{"compound": "ZrS3", "space_group": "P21/m", "method": "r2SCAN+D3(BJ)", "cell volume (Z = 2) [Å³]": 166.2, "volume per atom [Å³]": 20.77}
{"compound": "HgTe", "space_group": "Pmmn", "method": "Stillinger-Weber (force field)", "cell volume V (12 atoms) [Å³]": 465.4}
{"compound": "RhCo4", "space_group": "R-3m", "method": "HSE06", "unit cell volume (hexagonal axes) [Å³]": 183.6, "number of atoms in the cell": 15}
{"compound": "Nb2CoAl3", "space_group": "Cmmm", "method": "LDA", "cell volume (Z = 2) [Å³]": 174.3}
{"compound": "Ba3GeSeS4", "space_group": "R3m", "method": "rev-vdW-DF2", "unit-cell volume (hexagonal axes, 27 atoms) [Å³]": 797.9}
{"compound": "Au", "space_group": "Fm-3m", "method": "PET-OMat-S (machine-learned potential)", "cell volume V [Å³]": 71.76, "number of atoms in the cell": 4}
{"compound": "RbSrBr2I", "space_group": "P4/mmm", "method": "PBE+SOC", "unit-cell volume [Å³]": 232.9, "number of formula units Z": 1}
{"compound": "AgPb11Sn4Te16", "space_group": "I4/mmm", "method": "PBEsol", "unit-cell volume [Å³]": 2058, "number of formula units Z": 2}
{"compound": "BaGe3Te4", "space_group": "Pm", "method": "PBEsol", "unit cell volume (8 atoms) [Å³]": 239.4, "volume per atom [Å³]": 29.92}
{"compound": "CuTaF8", "space_group": "P2/c", "method": "r2SCAN+rVV10", "conventional cell volume [Å³]": 247.6, "number of atoms in the cell": 20}
{"compound": "ZrTa2C3", "space_group": "P-3m1", "method": "SevenNet-0 (machine-learned potential)", "unit cell volume (Z = 1) [Å³]": 70.93}
{"compound": "D022 NbAl3", "method": "r²SCAN", "cell volume (8 atoms) [Å³]": 125.7}
{"compound": "YH2Cl", "space_group": "Cmcm", "method": "r2SCAN+rVV10", "unit-cell volume (Z = 4) [Å³]": 230.4}
{"compound": "MgZrCo4", "space_group": "F-43m", "method": "r²SCAN", "volume of the unit cell (Z = 4) [Å³]": 324.0}
{"compound": "TiHgS2", "space_group": "R-3m", "method": "PBEsol", "volume of the conventional unit cell (hexagonal axes) [Å³]": 241.4, "number of formula units Z": 3, "volume per atom [Å³]": 20.12}
{"compound": "GaAl2BP4", "space_group": "Amm2", "method": "PET-OMAD-S (machine-learned potential)", "volume of the unit cell [Å³]": 287.4, "number of formula units Z": 2}
{"compound": "GaAl3PAs3", "space_group": "Pm", "method": "LDA", "unit cell volume [Å³]": 174.2, "number of formula units Z": 1}
{"compound": "KNbS2", "space_group": "P63/mmc", "method": "r2SCAN+rVV10", "volume of the unit cell [Å³]": 158.5, "number of formula units Z": 2, "volume per atom [Å³]": 19.81}
{"compound": "CoCuSn2", "space_group": "P-3m1", "method": "PBEsol", "unit cell volume [Å³]": 69.06, "number of formula units Z": 1, "volume per atom [Å³]": 17.27}
{"compound": "CdZn", "space_group": "Fd-3m", "method": "PET-OMat-S (machine-learned potential)", "conventional cell volume (16 atoms) [Å³]": 312.1}
{"compound": "ZrAuIn", "space_group": "F-43m", "method": "PBEsol", "unit cell volume (Z = 4) [Å³]": 264.6}
{"compound": "WNb3STe7", "space_group": "Pm", "method": "r2SCAN+rVV10", "unit cell volume [Å³]": 307.9, "number of atoms in the cell": 12, "volume per atom [Å³]": 25.66}
{"compound": "SrGe2IBr5", "space_group": "Cm", "method": "r2SCAN+rVV10", "cell volume V (Z = 2) [Å³]": 596.1}
{"compound": "TiAu6In", "space_group": "C2/m", "method": "r²SCAN", "volume of the unit cell [Å³]": 282.9, "number of atoms in the cell": 16}